DFT results

1. Rh3NaB [P6/mmm]: DFT-HSE06 cell volume V (10 atoms) 138.2 Å³, volume per atom 13.82 Å³
2. Ca2Br3Cl [Pm]: DFT-PBEsol cell volume V 184.7 Å³, number of formula units Z 1, volume per atom 30.79 Å³
3. BaLaSbO [P4/nmm]: r2SCAN+rVV10 cell volume V 229.4 Å³, number of formula units Z 2
4. RuMnLuSi2 [I-4m2]: DFT-PBEsol cell volume V (Z = 2) 153.8 Å³
5. InBa2Te4 [P2_1/m]: DFT-PBEsol cell volume V (Z = 2) 511.9 Å³, volume per atom 36.56 Å³
6. Bi24Nb2O41 [P222]: DFT-r2SCAN cell volume V 1106 Å³, number of atoms in the cell 67
7. HgB2S4 [Ama2]: r2SCAN+rVV10 cell volume V 468.2 Å³, number of atoms in the cell 28
8. pyrite-type SiO2 [Pa-3]: DFT-HSE06 cell volume V 86.90 Å³, number of atoms in the cell 12, volume per atom 7.242 Å³
9. ZrCa2O4 [Pbca]: DFT-r2SCAN cell volume V (28 atoms) 389.5 Å³
10. CrAuS2 [R-3m]: PET-OMat-S (machine-learned potential) cell volume V (hexagonal axes) 232.5 Å³, number of formula units Z 3
11. Ni3Ti2Si [P6_3/mmc]: DFT-r2SCAN cell volume V (Z = 2) 148.4 Å³
12. ordered Ge0.25Si0.75 [R3m]: DFT (LDA) cell volume V (hexagonal axes, 12 atoms) 240.8 Å³, volume per atom 20.06 Å³
13. Hg2ZnS3 [I-4m2]: DFT-r2SCAN cell volume V (12 atoms) 285.0 Å³
14. silicon carbide [I2_12_12_1]: DFT-PBEsol cell volume V 173.6 Å³, number of formula units Z 8
15. CdGeAsP [Cc]: DFT-r2SCAN cell volume V 380.8 Å³, number of atoms in the cell 16, volume per atom 23.80 Å³
16. Ni3CoLa4O10 [P-1]: DFT-r2SCAN cell volume V (18 atoms) 228.1 Å³
17. VHf2C3 [C2/m]: DFT-PBE cell volume V 273.1 Å³, number of formula units Z 4, volume per atom 11.38 Å³
18. tetragonal CaTiO3 [I4/mcm]: PET-OMAD-S (machine-learned potential) cell volume V (Z = 4) 220.8 Å³
19. BiAlSc2O6 [R3]: DFT-PBE cell volume V (hexagonal axes) 366.2 Å³, number of formula units Z 3, volume per atom 12.21 Å³
20. VHf3CN3 [Amm2]: LAK (remark: doubtful) cell volume V 184.6 Å³, number of formula units Z 2
21. Zn3MgSe4 [R3m]: DFT-PBEsol cell volume V (hexagonal axes) 558.0 Å³, number of formula units Z 3
22. Fe7O9F3 [R3]: r2SCAN+U cell volume V (hexagonal axes, Z = 3) 603.1 Å³
23. Ga4Ca5SrP8 [C2]: DFT-PBEsol cell volume V 799.1 Å³, number of formula units Z 2
24. BiCdLi [F-43m]: DFT-PBEsol cell volume V 314.6 Å³, number of atoms in the cell 12
25. AuPd5 [Cmmm]: DFT-PBEsol cell volume V (Z = 2) 179.3 Å³
26. InMnYO5 [P4/nmm]: r2SCAN+U cell volume V (Z = 2) 190.9 Å³, volume per atom 11.93 Å³
27. Pt2SBr2 [P6222]: DFT-PBE cell volume V 417.3 Å³, number of atoms in the cell 15
28. LiInS2 [Pna21]: DFT-r2SCAN cell volume V (16 atoms) 366.2 Å³, volume per atom 22.89 Å³
29. HfCoNi4 [F-43m]: PET-OMat-S (machine-learned potential) cell volume V (Z = 4) 297.7 Å³, volume per atom 12.40 Å³
30. W2SnSe8 [P-3m1]: r2SCAN+D3(BJ) cell volume V (11 atoms) 322.9 Å³, volume per atom 29.35 Å³
31. Cs3Rb2(O2)4 [C2/m]: r2SCAN+rVV10 cell volume V (26 atoms) 611.3 Å³, volume per atom 23.51 Å³
32. YTlI4 [P4/mmm]: DFT-r2SCAN cell volume V (6 atoms) 250.9 Å³, volume per atom 41.81 Å³